| formula | symmetry | theory | K0 [GPa] |
|---|---|---|---|
| Fe3CoSi4 | R3 | r2SCAN | 222 |